DFT results

EAM (force field) run on aluminum (Al) (P6/mmm, #191) finished: G_VRH = 14.38 GPa, VRH-averaged elastic modulus E = 40.66 GPa, elastic stiffness c11 = 112.1 GPa, elastic stiffness c12 = 70.80 GPa, elastic stiffness c13 = 52.88 GPa, elastic stiffness c33 = 131.8 GPa; vs experiment: Al (Fm-3m): Young's modulus 72 GPa (pure, soft); Al (fcc, Fm-3m): shear modulus 26 GPa
DFT-r2SCAN run on Ta2Mo2C3 (C2/m, #12) finished: stiffness matrix element C11 = 429 GPa, stiffness matrix element C12 = 149 GPa, stiffness matrix element C13 = 172 GPa, stiffness matrix element C22 = 500 GPa, stiffness matrix element C23 = 127 GPa, stiffness matrix element C33 = 489 GPa
DFT-r2SCAN run on NaAc2InS5 (Cmc21, #36) finished: energy above the convex hull = 12 meV/atom, cohesive energy (E_coh) = 4.70 eV/atom, theoretical density = 5.60 g/cc, formation energy per atom including spin-orbit coupling = -1.885 eV/atom
r²SCAN+rVV10 with HSE06 band edges run on Bi(01-12) contact on CuNbO3(110) (remark: this method failed a lab check: a barrier's change between two metals on one substrate) finished: n-type barrier height = 0.17 eV, p-type barrier height = 2.07 eV